Within r2SCAN+rVV10, As7Ge4N (R3) is found to have a unit cell volume (hexagonal axes) of 685.0 Å³ and a number of atoms in the cell of 36. Within r2SCAN+rVV10, Br2IIn (C2/m) is found to have a unit cell volume (16 atoms) of 541.9 Å³. Pt2ScInTe5 (R-3m) was studied in r2SCAN+rVV10, where its unit cell volume (hexagonal axes) equals 2876 Å³ and its number of atoms in the cell equals 108. Within r2SCAN+rVV10, AsCdCs (P6_3/mmc) is found to have a unit cell volume (6 atoms) of 205.7 Å³.